DFT results

MoPdPt6 [P4/mmm] was studied in DFT (r2SCAN), where its shear modulus equals 93.3 GPa, its Young's modulus equals 250 GPa, its Poisson ratio equals 0.34, its density equals 18.8 g/cm³, its hydrostatic bulk modulus equals 265 GPa and its universal anisotropy index equals 0.33.

Ca3MgTe4 [P4/mmm] was studied in r2SCAN+rVV10, where its energy above hull equals 36 meV/atom, its cohesive energy equals 3.98 eV/atom, its density equals 4.44 g/cm³ and its formation energy with spin-orbit coupling equals -1.658 eV/atom.